Calculated properties

crystal  symmetry  system  theory  remark  result
Na2PdCl6  R-3  sheet, 2 layers  rVV10  -  cleavage energy 0.29 J/m2
BaO₁₀U₄  I4/mmm  -  r2SCAN+U  -  net spin moment (with spin-orbit coupling) 5.51 μB per formula unit
ordered CaNi₂As₀.₅P₁.₅  P-4m2  -  r²SCAN  -  colour CIELAB (L*) 74; colour CIELAB (a*) 6; colour CIELAB (b*) 17; colour CIELAB (C*) 18
O₆SbScSr₂  P2₁/c  scandium vacancy  r2SCAN with HSE06 band edges  -  transition level above valence band (-2/-3) 1.52 eV; transition level below conduction band (-2/-3) 4.18 eV
NiPt2Au  P4mm  -  r²SCAN  -  plasma frequency 6.27 eV; rms Fermi velocity 5.43 ×10⁵ m/s; resistivity times mean free path 8.10 ×10⁻¹⁶ Ω m²; lowest plasma frequency 5.60 eV; highest plasma frequency 6.59 eV; resistivity times mean free path along best axis 7.17 ×10⁻¹⁶ Ω m²
AgCa₈Mg₂  C2/m  -  r²SCAN  -  reflectance (450 nm) 56 %; reflectance (550 nm) 68 %; reflectance (633 nm) 74 %; reflectance (650 nm) 74 %
Ni₂Pd₅  I4/mmm  (107) surface plane, top layer NiPd₂, then Pd  r²SCAN  -  tensile surface stress averaged over directions 2.2 N/m
a-Ta₀.₉₂Zr₀.₀₈O₂.₄₆  -  -  r2SCAN+rVV10  a learned potential made the glass  density 7.44 g/cm³
AuIn₂Se₄  I-4  -  r2SCAN+rVV10  -  volume 27.0 Å³/atom
CeCl₆K₃  R-3  -  r2SCAN+U  -  energy above hull 39 meV/atom; density 2.24 g/cm³
B11 AgZr  -  -  r²SCAN  -  electrons per atom (filled shells, Zr 4d) 3.1; band centre from the Fermi level (filled shells, Zr 4d) -1.44 eV; electrons per atom (filled shells, Ag 4d) 9.8; band centre from the Fermi level (filled shells, Ag 4d) -4.99 eV
PbTe(111) on top of PbBr₂(001)  -  -  r2SCAN+rVV10 with HSE06 band edges  -  valence offset (film less substrate) 2.80 eV; conduction offset (film less substrate) -0.329 eV
4H-AlN  P63mc  -  r²SCAN  -  largest Pockels coefficient 1.74 pm/V; largest n3r 15.5 pm/V; largest n3r over the permittivity along the field 1.82 pm/V
CaMg2Cu  Cmcm  -  r²SCAN  -  states at the Fermi level per eV per atom of its element (Ca 3d) 0.62; states at the Fermi level per eV per atom of its element (Cu 3d) 0.049
Ba3Cu2RuO9  P-3m1  -  r²SCAN  -  elastic constant (C11) 228 GPa; elastic constant (C12) 92.6 GPa; elastic constant (C13) 62.4 GPa; elastic constant (C33) 231 GPa; elastic constant (C44) 43.0 GPa; elastic constant (C14) 31.2 GPa
Ag₂B₂FeO₆  P-1  -  HSE06  -  sizes of the largest moments within atomic spheres (Fe) 4.07 μB; sizes of the largest moments within atomic spheres (Ag) 0.27 μB; sizes of the largest moments within atomic spheres (O) 0.14 μB